DFT results

When Ga4Mg4Ca3 in Immm, no. 71 is calculated with r2SCAN meta-GGA, the superconducting critical temperature Tc at μ* = 0.10 is 0.86 K and the superconducting critical temperature Tc at μ* = 0.16 is 0.16 K.
We ran r2SCAN meta-GGA on NbPSe in Immm, no. 71 and found that its superconducting critical temperature Tc at μ* = 0.10 is 1.3 K and its superconducting critical temperature Tc at μ* = 0.16 is 0.22 K.